Computed values

RPBE run on rhombohedral Sc2AsS(10-14) slab [R-3m] finished: RPBE adsorption energy of N = 0.84 eV